First-principles data

With PBEsol+DMFT at 600 K with no U on the anions, we obtain for PrFeN2 [#63] (double counting: following, bands: pbesol, kelvin: 600, wavelength: 633) (remark: as a metal, which may be false; 4f levels left out) a paramagnetic band gap in the DMFT optical calculation of 0.0 eV, a DMFT reflectance at 633 nm of 49 %, a DMFT absorption coefficient at 633 nm of 49.2 per μm, a conductivity spectral weight from 0 to 0.5 eV in DMFT, normalised to its band-theory value of 82 %, a DMFT-calculated solar-weighted absorptance of the optically smooth metal of 48 % and a visible light transmittance of a 10 nm metal film (DMFT) of 51 %.